Simulation summary

Si3TeO8 (space group C2, no. 5); r2SCAN; total magnetic moment: 0.00 μB per formula unit
CdP4 (space group P21/c, no. 14); PBEsol; magnetic moment per formula unit: 0.00 μB
L12 MnNi3 (space group Pm-3m); r2SCAN+rVV10; magnetic moment per formula unit: 5.55 μB
MgLa2MoO6 (space group R-3, no. 148); r2SCAN (remark: another spin order may be lower); magnetic moment: 2.0 μB/formula unit
LiPtSbS3 (space group P212121, no. 19); r2SCAN+rVV10; total magnetic moment: 0.00 μB per formula unit
AgS (space group Cmcm, no. 63); PBE; magnetic moment: 0.00 μB per formula unit
YUO4 (space group P4/mmm, no. 123); HSE06; magnetic moment per formula unit: 1.00 μB
Sr3InGa (space group Cmcm, no. 63); r2SCAN; net magnetic moment: 0.00 μB per formula unit
FePt3 (space group P4/mmm, no. 123); PBEsol+SOC (remark: not the ground state); magnetic moment: 3.42 μB/formula unit
WRu3In2 (space group Cmmm, no. 65); r2SCAN; net moment per formula unit: 0.00 μB
Cs2AgCrCl6 (space group Fm-3m, no. 225); r2SCAN+U+rVV10; total magnetic moment: 0.00 μB per formula unit
CaCuP (space group P63/mmc, no. 194); HSE06; net magnetic moment: 0.00 μB per formula unit
MoFe2Rh (space group I4/mmm, no. 139); vdW-DF-cx+SOC (remark: another spin order may be lower); magnetic moment per formula unit: 0.70 μB
Zr3TaN4 (space group Pm-3m, no. 221); r2SCAN+rVV10; magnetic moment: 0.00 μB per formula unit
NaAgF3 (space group C2/c, no. 15); r2SCAN; total spin moment per formula unit: 0.00 μB
Ti2MoMn3 (space group P4/mmm, no. 123); r2SCAN; magnetic moment: 0.80 μB/formula unit
Zr2TaCo3 (space group Cm, no. 8); PBEsol (remark: another spin order may be lower); net moment m per formula unit: 0.95 μB
Sn2WO5 (space group P21/c, no. 14); HSE06+D3; net magnetic moment: 0.00 μB per formula unit
Zr3NiO (space group Cmcm, no. 63); r2SCAN; magnetic moment per formula unit: 0.00 μB
Mg2AlB6 (space group P6/mmm, no. 191); r2SCAN; net magnetic moment: 0.00 μB per formula unit
LaSc2Ge3 (space group Cmcm, no. 63); r2SCAN; net magnetic moment: 0.00 μB per formula unit
VO2 (space group Fm-3m, no. 225); optB86b-vdW (remark: another spin order may be lower); net magnetic moment: 1.00 μB per formula unit
Fe2NiAl3 (space group P4/mmm); PBEsol (remark: another spin order may be lower); total spin moment per formula unit: 0.86 μB
Fe2Ti2O7 (space group C2/m, no. 12); r2SCAN; magnetic moment per formula unit: 0.00 μB
Ti2WNi (space group Fm-3m, no. 225); PBEsol; net moment per formula unit: 0.00 μB
HfCoIrSi2 (space group Cmme, no. 67); WC; magnetic moment per formula unit: 0.12 μB
TiTa2NbCo8 (space group P3m1); revTPSS (remark: another spin order may be lower); net moment m per formula unit: 4.33 μB
CaCrRh2 (space group P4/mmm, no. 123); LDA (remark: another spin order may be lower); magnetic moment: 1.58 μB/formula unit
CsHfTaO5 (space group C2/m); PBEsol; net moment m per formula unit: 0.00 μB
KAg3HgS3 (space group P-6c2); r2SCAN+rVV10; net magnetic moment: 0.00 μB per formula unit
BaNiAl4Si2 (space group R-3m, no. 166); r2SCAN; total spin moment per formula unit: 0.00 μB
Na2BaMnP2O8 (space group P-3m1, no. 164); PBEsol+SOC (remark: other calculations of this phase find no net moment); total magnetic moment: 5.00 μB/formula unit